Computed values

crystal	symmetry	system	functional	remark	result
YSc5N6	C2/m, No. 12	Mg(Y) defect, growth conditions most conducive to defect formation	r2SCAN with HSE06 band edges	-	formation energy with Fermi level at valence band top (charge 0) 0.95 eV; formation energy with Fermi level at valence band top (charge -1) 0.95 eV
CsErZnSe3	Cmcm	Er vacancy, in the growth that favours it most	r2SCAN+rVV10 with HSE06 band edges	further charges may be stable	formation energy with Fermi level at valence band top (charge -3) 5.73 eV
RbLuO2	R-3m, No. 166	V(O) defect, growth conditions most conducive to defect formation	r2SCAN with HSE06 band edges	further charges may be stable	formation energy with Fermi level at valence band top (charge +2) -3.63 eV; formation energy with Fermi level at valence band top (charge +1) -1.13 eV; formation energy with Fermi level at valence band top (charge 0) 2.82 eV
anorpiment (arsenious sulfide)	-	P(S) defect, Wyckoff 2i, x = 0.31, y = 0.78, z = 0.62, growth conditions giving the defect its lowest formation energy	r2SCAN+rVV10 with HSE06 band edges	-	formation energy with Fermi level at valence band top (charge +1) 1.05 eV; formation energy with Fermi level at valence band top (charge 0) 1.92 eV; formation energy with Fermi level at valence band top (charge -1) 3.10 eV
LiAg2PS4	I-42m, No. 121	Ni(Li) defect, growth conditions most conducive to defect formation	r2SCAN with HSE06 band edges	further charges may be stable	formation energy with Fermi level at valence band top (charge +1) 0.18 eV; formation energy with Fermi level at valence band top (charge 0) 0.89 eV; formation energy with Fermi level at valence band top (charge -1) 3.32 eV; formation energy with Fermi level at valence band top (charge -2) 5.75 eV; formation energy with Fermi level at valence band top (charge -3) 8.41 eV
K3Na2SnP3	Cmce	Sn vacancy, in the growth that favours it most	r2SCAN+rVV10 with HSE06 band edges	further charges may be stable	formation energy with Fermi level at valence band top (charge -2) 5.18 eV; formation energy with Fermi level at valence band top (charge -3) 6.95 eV; formation energy with Fermi level at valence band top (charge -4) 9.05 eV
Nd2Ti2O5S2	I4/mmm, No. 139	Nd(Ti) defect, growth conditions most conducive to defect formation	r2SCAN with HSE06 band edges	-	formation energy with Fermi level at valence band top (charge 0) 2.42 eV; formation energy with Fermi level at valence band top (charge -1) 2.43 eV
LaB3O6	C2/c	Be on B's site, site 4e at 0 0.78 0.25, in the growth that favours it most	r2SCAN with HSE06 band edges	further charges may be stable	formation energy with Fermi level at valence band top (charge 0) 1.35 eV; formation energy with Fermi level at valence band top (charge -1) 2.65 eV
Tb3Cu3Sb4	I-43d, No. 220	Sn(Sb) defect, growth conditions most conducive to defect formation	r2SCAN with HSE06 band edges	further charges may be stable	formation energy with Fermi level at valence band top (charge -1) 1.09 eV
Zr2Pt2GaBi	I-42d, No. 122	V(Zr) defect, growth conditions most conducive to defect formation	r2SCAN with HSE06 band edges	-	formation energy with Fermi level at valence band top (charge -2) 4.39 eV; formation energy with Fermi level at valence band top (charge -3) 4.88 eV; formation energy with Fermi level at valence band top (charge -4) 5.74 eV
CuGaTeS	Cc, No. 9	N(Te) defect, growth conditions most conducive to defect formation	r2SCAN with HSE06 band edges	-	formation energy with Fermi level at valence band top (charge 0) 2.92 eV; formation energy with Fermi level at valence band top (charge -1) 2.96 eV
BeSiAsP	I212121	As on P's site, in the growth that favours it most	r2SCAN with HSE06 band edges	-	formation energy with Fermi level at valence band top (charge 0) 0.03 eV
monoclinic disilver carbonate	-	Li(i) defect, Δμ from equilibrium with the host's decomposition products	r2SCAN with HSE06 band edges	further charges may be stable	formation energy with Fermi level at valence band top (charge +1) 0.93 eV
Ruddlesden-Popper distrontium titanate	-	V(O) defect, Wyck. 4e, frac. coords 0 0 0.16, defect's lowest-energy growth limit	r2SCAN with HSE06 band edges	-	formation energy with Fermi level at valence band top (charge +2) -6.38 eV
Ag2GeTeS2	Imm2, No. 44	F(S) defect, growth conditions most conducive to defect formation	r2SCAN+rVV10 with HSE06 band edges	-	formation energy with Fermi level at valence band top (charge +1) 0.56 eV; formation energy with Fermi level at valence band top (charge -1) 2.18 eV
chalcopyrite ZnGeP2	I-42d	Al on Ge's site, in the growth that favours it most	r2SCAN with HSE06 band edges	-	formation energy with Fermi level at valence band top (charge +1) 1.42 eV; formation energy with Fermi level at valence band top (charge 0) 0.79 eV; formation energy with Fermi level at valence band top (charge -1) 0.82 eV
lanthanum orthoniobate	I4_1/a, No. 88	H(i) defect, growth conditions most conducive to defect formation	r2SCAN with HSE06 band edges	further charges may be stable	formation energy with Fermi level at valence band top (charge +1) -1.90 eV; formation energy with Fermi level at valence band top (charge 0) 2.48 eV; formation energy with Fermi level at valence band top (charge -1) 6.01 eV
V2WO8	Cm, No. 8	Vac(O) defect, 2a position (0.0, 0, 0.62), optimal growth conditions for forming this defect	r2SCAN with HSE06 band edges	further charges may be stable	formation energy with Fermi level at valence band top (charge +2) -4.61 eV; formation energy with Fermi level at valence band top (charge +1) -2.21 eV
bismuth copper selenium oxide	P4/nmm, No. 129	V(Cu) defect, growth conditions most conducive to defect formation	r2SCAN with HSE06 band edges	-	formation energy with Fermi level at valence band top (charge 0) 0.54 eV; formation energy with Fermi level at valence band top (charge -1) 0.54 eV
Zn3BeS4	I-42m, No. 121	Zn(S) defect, growth conditions most conducive to defect formation	r2SCAN with HSE06 band edges	-	formation energy with Fermi level at valence band top (charge +2) -0.66 eV; formation energy with Fermi level at valence band top (charge +1) 1.19 eV; formation energy with Fermi level at valence band top (charge 0) 3.34 eV; formation energy with Fermi level at valence band top (charge -1) 6.22 eV; formation energy with Fermi level at valence band top (charge -2) 9.97 eV; formation energy with Fermi level at valence band top (charge -3) 14.87 eV
half-Heusler ZrNiSn	F-43m	Ni vacancy, in the growth that favours it most	r2SCAN with HSE06 band edges	-	formation energy with Fermi level at valence band top (charge 0) 1.03 eV
scandium sesquitelluride	Fddd, No. 70	V(Sc) defect, 16g site at (0.12, 0.12, 0.37), under growth conditions most favorable to the defect	r2SCAN+rVV10 with HSE06 band edges	-	formation energy with Fermi level at valence band top (charge 0) 1.70 eV; formation energy with Fermi level at valence band top (charge -1) 1.71 eV; formation energy with Fermi level at valence band top (charge -2) 1.74 eV; formation energy with Fermi level at valence band top (charge -3) 1.81 eV
Ca5Ga6O14	Cmc2_1, No. 36	V(Ga) defect, 8b position, fractional coordinates 0.24, 0.1, 0.27, optimal growth conditions for forming the defect	r2SCAN with HSE06 band edges	-	formation energy with Fermi level at valence band top (charge +3) 2.38 eV; formation energy with Fermi level at valence band top (charge +2) 2.58 eV; formation energy with Fermi level at valence band top (charge +1) 3.73 eV; formation energy with Fermi level at valence band top (charge 0) 5.05 eV; formation energy with Fermi level at valence band top (charge -1) 6.82 eV; formation energy with Fermi level at valence band top (charge -2) 9.20 eV
Nb2SiTe4	P2_1/c, No. 14	N(Te) defect, Wyck. 4e, frac. coords 0.38 0.52 0.62, defect's lowest-energy growth limit	r2SCAN+rVV10 with HSE06 band edges	-	formation energy with Fermi level at valence band top (charge +1) 3.05 eV; formation energy with Fermi level at valence band top (charge 0) 2.99 eV; formation energy with Fermi level at valence band top (charge -1) 3.23 eV
4H-SiC	P63mc	Cl on C's site, site 2b at 1/3 2/3 0.44, in the growth that favours it most	r2SCAN with HSE06 band edges	-	formation energy with Fermi level at valence band top (charge +3) 1.33 eV
wurtzite BeSe	P63mc	Mg on Be's site, in the growth that favours it most	r2SCAN with HSE06 band edges	-	formation energy with Fermi level at valence band top (charge 0) 0.67 eV
ordered CuAlSe0.5S1.5	C2, No. 5	V(S) defect, 4c site (0.25, 0.27, 0.74), most favorable growth conditions for this defect	r2SCAN with HSE06 band edges	further charges may be stable	formation energy with Fermi level at valence band top (charge +2) 1.15 eV; formation energy with Fermi level at valence band top (charge 0) 2.19 eV; formation energy with Fermi level at valence band top (charge -1) 4.27 eV; formation energy with Fermi level at valence band top (charge -2) 7.32 eV; formation energy with Fermi level at valence band top (charge -3) 10.95 eV
2H-SnS2	P-3m1	interstitial Sn, in the growth that favours it most	r2SCAN+rVV10 with HSE06 band edges	further charges may be stable	formation energy with Fermi level at valence band top (charge +4) -3.30 eV; formation energy with Fermi level at valence band top (charge +3) -2.67 eV; formation energy with Fermi level at valence band top (charge +2) -1.93 eV; formation energy with Fermi level at valence band top (charge 0) 1.77 eV
aluminium nitride	P4_2/mnm, No. 136	C(N) defect, growth conditions most conducive to defect formation	r2SCAN with HSE06 band edges	further charges may be stable	formation energy with Fermi level at valence band top (charge 0) 2.14 eV; formation energy with Fermi level at valence band top (charge -1) 4.17 eV
Cu2BeSiTe4	I-42m	interstitial H, in the growth that favours it most	r2SCAN+rVV10 with HSE06 band edges	-	formation energy with Fermi level at valence band top (charge +1) 1.70 eV; formation energy with Fermi level at valence band top (charge -1) 2.01 eV
Mg3WN4	Pmn2_1, No. 31	W(i) defect, growth conditions most conducive to defect formation	r2SCAN with HSE06 band edges	-	formation energy with Fermi level at valence band top (charge +3) 0.39 eV; formation energy with Fermi level at valence band top (charge +2) 2.54 eV; formation energy with Fermi level at valence band top (charge +1) 5.22 eV
zinc-blende gallium monoarsenide	F-43m, No. 216	I(As) defect, growth conditions most conducive to defect formation	r2SCAN with HSE06 band edges	-	formation energy with Fermi level at valence band top (charge +2) 0.66 eV; formation energy with Fermi level at valence band top (charge +1) 1.99 eV; formation energy with Fermi level at valence band top (charge 0) 3.33 eV; formation energy with Fermi level at valence band top (charge -1) 5.66 eV; formation energy with Fermi level at valence band top (charge -2) 6.86 eV